Simulation summary

| crystal | space group | system | functional | remark | result |
|---|---|---|---|---|---|
| Fe2CoGe | P4/mmm | - | MACE-MPA-0 (machine-learned potential) | without LO-TO splitting | highest phonon wavenumber at q = 0 (without LO–TO splitting) 272 cm⁻¹ |
| Sc2SnTe4 | C2/m | - | r2SCAN+rVV10 | - | Fermi-level density of states g(EF) in the presence of SOC 0.01 per eV per atom |
| CuScCl4 | C2/c | - | r2SCAN+rVV10 | - | electric field gradient Vzz at Cu -8.00 ×10²¹ V/m²; copper electric field gradient (EFG) asymmetry parameter 0.26; magnitude of the Cu quadrupole coupling constant 42.6 MHz; highest pure quadrupole resonance frequency of copper 21.5 MHz; electric field gradient Vzz at Sc 0.41 ×10²¹ V/m²; scandium electric field gradient (EFG) asymmetry parameter 0.63 |
| Au3Ag | Pmm2 | - | LDA (VWN) | doubtful | N(E) within ~0.2 eV of EF 0.324 states/eV per atom |
| Sc12MgAl3 | P4/mmm | - | r2SCAN | - | Curie temperature 225 K; MFA critical temperature Tc 362 K; Curie–Weiss θ 355 K; spin wave (SW) bandwidth WSW 951 meV |
| cubic NiAl(110)/rhombohedral MgAl2Se4(0001) interface | - | - | r2SCAN+rVV10 with HSE06 band edges | this method failed a lab check: a barrier's change between two metals on one substrate | n-SBH 1.08 eV; p-SBH 0.88 eV |
| NaTl3Np3S8 | R-3m | - | r2SCAN+rVV10 shifted to the HSE06 gap | - | refractive index at 589 nm (E ⊥ c) 2.86; n (E ∥ c, λ = 589 nm) 2.68 |
| Rh5IrIn6 | P2/m | - | r2SCAN | - | Im ε_inter at ħω = 0.5 eV 25; Im ε_inter at ħω = 0.75 eV 19; Im ε_inter at ħω = 1 eV 19; Im ε_inter at ħω = 1.25 eV 18; Im ε_inter at ħω = 1.5 eV 16; Im ε_inter at ħω = 2 eV 15 |
| non-crystalline Si-Ti-Nb-O (cation ratio Si:Ti:Nb = 61:30:9) | - | - | r2SCAN with HSE06's shift | a learned potential made the glass | computed Tauc gap energy ET 4.708 eV; real part of the refractive index at 633 nm 1.715 |
| NbVPt6 | P4/mmm | - | r2SCAN | - | enthalpy of formation -0.59 eV per atom |
| GaSb4F13 | I-4 | - | r2SCAN | - | effective mass of electrons 1.70 m0 |
| Hf2(CN2)N2 | P-3m1 | for T = 300 K | r2SCAN | - | phononic part of the thermal conductivity for heat flow along the crystallographic a axis 3.8 W/m·K; phonon thermal conductivity along b 3.8 W/m·K; phonon thermal conductivity parallel to c 3.0 W/m·K |